DFT results

Crystal, Space group, Method, Result
L12 ZrIr3, Pm-3m, MACE-MPA-0 (machine-learned potential), unit cell volume 63.52 Å³; number of atoms in the cell 4
Cd4HgS4Te, #44, WC, unit-cell volume (20 atoms) 536.3 Å³
SnTaMoS6, #156, rev-vdW-DF2, conventional cell volume (9 atoms) 178.3 Å³; volume per atom 19.81 Å³
corundum-type Mg4Ta2O9, -, HSE, cell volume 322.8 Å³; number of atoms in the cell 30
In3GaAl3As7, #160, HSE, conventional cell volume (hexagonal axes) 1056 Å³; number of formula units Z 3; volume per atom 25.15 Å³
pyrite-type RuS2, -, HSE06+D3, volume of the unit cell (12 atoms) 170.3 Å³
CsTaW3Te2S6, P-6m2, r2SCAN+rVV10, cell volume V 334.6 Å³; number of formula units Z 1
MgBeSe2, #122, r2SCAN+rVV10, unit-cell volume (16 atoms) 338.4 Å³; volume per atom 21.15 Å³
TaMoN2, #164, PET-OMAD-S (machine-learned potential), cell volume (Z = 1) 40.84 Å³
Sn4PbSe5, #87, r²SCAN, volume of the conventional unit cell (Z = 2) 554.3 Å³
Mg2Ge, P4/nmm, MACE-MPA-0 (machine-learned potential), unit cell volume 122.8 Å³; number of atoms in the cell 6; volume per atom 20.47 Å³
Y6ScAlN8, #12, GGA-PBEsol, unit cell volume (32 atoms) 422.4 Å³
BaMgTl2Cl6, #148, r2SCAN+rVV10+SOC, unit-cell volume (hexagonal axes) 892.9 Å³; number of atoms in the cell 30
ZnSbAsO4, #55, r2SCAN+rVV10, cell volume V (Z = 4) 396.8 Å³
Y4Ga2O, #139, r²SCAN, unit cell volume 323.0 Å³; number of formula units Z 2
ordered Sc0.5Ga0.5N, #31, GGA-PBEsol, unit cell volume 100.9 Å³; number of atoms in the cell 8
Ta2NiGe, #2, r²SCAN, volume of the unit cell (8 atoms) 121.2 Å³
Cd3Zn2HgO6, #12, GGA-PBEsol, conventional cell volume 291.6 Å³; number of atoms in the cell 24
Sr2LaSbO6, #12, GGA-PBEsol, unit cell volume (Z = 2) 300.9 Å³
Rb2NaIrCl6, #87, GGA-PBEsol, unit cell volume 511.8 Å³; number of atoms in the cell 20
Sr3Co2O6, #15, r2SCAN+U, unit cell volume 599.7 Å³; number of atoms in the cell 44
Ba5Sb2OSe, #123, MACE-MPA-0 (machine-learned potential), cell volume (Z = 1) 342.4 Å³
Ti3CrCo2, #65, r2SCAN+rVV10, unit cell volume (12 atoms) 160.9 Å³
VWFe, P4/nmm, GGA-PBEsol, cell volume V (6 atoms) 79.20 Å³; volume per atom 13.20 Å³
Zr5NiZn4, #123, r²SCAN, volume of the unit cell (Z = 1) 179.2 Å³; volume per atom 17.92 Å³
Cs2CdCl2Br2, #139, r2SCAN+D3(BJ), volume of the unit cell (14 atoms) 492.3 Å³; volume per atom 35.16 Å³
Ti2Al3C4, #194, GGA-PBE, unit-cell volume 195.8 Å³; number of formula units Z 2
NaFeSe2O8, #12, PBE+U, volume of the unit cell 343.9 Å³; number of formula units Z 2; volume per atom 14.33 Å³
Y3RuSi3, #62, r²SCAN, cell volume (28 atoms) 558.9 Å³
CsK3Cu3Ag, #25, r²SCAN, cell volume 279.8 Å³; number of atoms in the cell 8
In, #139, optB86b-vdW, unit-cell volume 53.10 Å³; number of atoms in the cell 2
Y3ScZn2, Pmc21, r²SCAN, volume of the conventional unit cell (12 atoms) 293.4 Å³; volume per atom 24.45 Å³